Calculations on electrons in AlZrSbO$_6$ (P4$_2$nm) with HSE06+SOC yield a maximum power factor divided by relaxation time at 300 K of 4.7 ×10¹⁰ W/(m K² s), a maximum power factor divided by relaxation time at 600 K of 15 ×10¹⁰ W/(m K² s) and a maximum power factor divided by relaxation time at 900 K of 29 ×10¹⁰ W/(m K² s).
With HSE06+SOC, we obtain for electrons in ZnIn$_3$AsTe$_4$ (P1) a maximum power factor divided by relaxation time at 300 K of 5.5 ×10¹⁰ W/(m K² s), a maximum power factor divided by relaxation time at 600 K of 20 ×10¹⁰ W/(m K² s) and a maximum power factor divided by relaxation time at 900 K of 36 ×10¹⁰ W/(m K² s).